r2SCAN+D3(BJ) predicts that a sheet of HfSeHBr [R3m] (3 layers) has a cleavage energy Ecl of 0.51 J/m².
DFT (LDA) gives CuMo [Pmma, no. 51] a theoretical band gap Eg of 0.00 eV.
DFT-r2SCAN gives LiEu2CN2Br3(100) [Fd-3m, no. 227] (terminated by half a plane of Br over Br) a local moment on the europium atoms nearest the surface of 6.76 μB.
DFT-r2SCAN gives Sr3AgAu3 [C2/m] a modulus of rigidity (G) of 18.2 GPa, a tensile modulus of 48.3 GPa, a negative ratio of transverse to axial strain of 0.33, a ρ_calc of 8.21 g/cc, a bulk modulus (K) of 46.1 GPa and an A^U of 0.35.
PBEsol+DMFT gives NiCu2Co3 [C2/m, no. 12] (using the Co3Cu2Al cell parameters) a highest long-lived on-site d-electron moment in the paramagnetic (PM) phase of 1.102 μB, a largest unscreened (instantaneous) d-shell local moment of 1.698 μB and a quasiparticle mass enhancement 1/Z of 3.015.
DFT-HSE06 gives B2 cobalt aluminide a c33 of 251 GPa, a c44 of 145 GPa and a c66 of 145 GPa.
DFT-r2SCAN gives Cr3La [P21/m, no. 11] a ρ_calc of 6.10 g/cc, an E_hull (compound itself excluded from the hull) of 101 meV atom⁻¹, a cohesion energy of 3.50 eV/atom and a DOS at EF of 0.40 per eV per atom.
r2SCAN + spin-orbit coupling gives electrons in Cu2In2Se3S [C2] (remark: The undoped crystal's own electrons and holes change the coefficient by 10 μV/K or more up to 10¹⁸ per cm³ at 600 K and up to 10¹⁹ at 900 K, and the second set's often at heavier doping and lower temperature too. Those values hang on the gap, and on giving electrons and holes the same relaxation time. r2SCAN usually makes a gap too narrow. HSE06 gives these bands a gap of 0.85 eV) a peak thermoelectric power factor per relaxation time at room temperature of 0.71 ×10¹⁰ W/(m K² s), a peak thermoelectric power factor per relaxation time at 600 K of 2.3 ×10¹⁰ W/(m K² s) and a peak thermoelectric power factor per relaxation time at 900 K of 4.7 ×10¹⁰ W/(m K² s).
HSEsol predicts that Ga2ZnCuLa [I-4m2, no. 119] has a lowest ω_opt(Γ) (< 0 if imaginary) of 62.73 cm^-1.
DFT-r2SCAN predicts that MgZr2Al2 [P4/mbm] has an interband ε2 at 0.5 eV of 43, an interband ε2 at 0.75 eV of 42, an interband ε2 at 1 eV of 40, an interband ε2 at 1.25 eV of 41, an interband ε2 at 1.5 eV of 29 and an interband ε2 at 2 eV of 17.
AM05+U gives Cd5HgS3Te3 [Cm] (remark: doubtful: the gap is so narrow that the bands may be inverted) a me* of 0.05 m_e.
rVV10 predicts that Pt3TaSe8 [C2/m, no. 12] (external pressure of 6 GPa) has an average DOS within approximately ±0.4 eV of the Fermi level of 0.368 states/eV per atom.
DFT-r2SCAN gives W4B3C3 [Amm2, no. 38] (superlattice with 1/1 periodicity) (remark: doubtful: the cells may differ in a second way, such as a distortion that only some of them made, so their differences needn't come from the stated change) a ρ_calc of 11.80 g/cc, a unit cell dimension c of 26.06 angstrom and a mean bond length at the C site for 2-fold coordination of 1.786 angstrom.
DFT-r2SCAN predicts that Fe2ZrSiP [I4mm, no. 107] has a free-carrier plasma energy without interband screening of 3.06 eV, an unscreened plasma energy (minimum over polarisation directions) of 2.75 eV, an energy of the lowest plasmon mode of 21.12 eV, a solar-weighted absorptance of an optically thick sample of 49 %, a VLT (10 nm film) of 35 % and a spectral extent of optical hyperbolicity of 0.00 eV.
HSEsol predicts that TlAg2PO4 [I-42m, no. 121] has a lowest ω_opt(Γ) (< 0 if imaginary) of 24.10 cm^-1.
DFT-HSE06 predicts that Hg1201 [P4/mmm, no. 123] has a theoretical minimum vertical gap between the valence and conduction bands of 2.51 eV and a theoretical Eg^SOC of 1.61 eV.
r2SCAN+rVV10 gives C11H11N9O3 [P-1, no. 2] a theoretical minimum vertical gap between the valence and conduction bands of 2.55 eV.
DFT-r2SCAN predicts that CsKRb2Li4Te4 [I4mm] (+0.75% biaxial strain in the (001) plane) has a lowest ω_opt(Γ) (< 0 if imaginary) of 52.70 cm^-1, an average electronic part of the relative permittivity of 4.133, a static refractive index n(0) averaged over directions of 2.033 and a refractive index difference ne − no of -0.074.
r2SCAN+rVV10 gives TlBa3Br [P21/m, no. 11] a DOS at the Fermi level of 0.50 per eV per atom.
DFT-PBEsol gives Pt3Co [P4/nmm, no. 129] a ρ_calc of 19.16 g/cc, a ⟨dNN⟩ of 2.617 angstrom, a lattice constant a of 2.714 angstrom, a unit cell dimension c of 15.16 angstrom and a ⟨d⟩ from the Pt site to its 12 NNs of 2.745 angstrom.
r2SCAN+rVV10 predicts that CoNSe [C2/m, no. 12] has a ρ_calc of 4.28 g/cc.
DFT-PBEsol gives MgZn3TeS2Se [Amm2] a heat of formation of -0.74 eV/atom.
DFT-PBEsol predicts that AgEuSeF [P4/nmm, no. 129] (+1% uniaxial strain parallel to [110]) (remark: without LO-TO splitting) has a highest-frequency Γ mode without LO–TO splitting of 275 cm^-1.
DFT-r2SCAN predicts that Al3Pd4La2Si [P-4m2, no. 115] has a Vzz(La) of 3.63 ×10²¹ V/m², a ηQ(La) of 0.22, a La NQCC (absolute value) of 18.1 MHz, a highest NQR transition frequency for La of 3.86 MHz, a Vzz(Si) of -2.16 ×10²¹ V/m² and a ηQ(Si) of 0.00.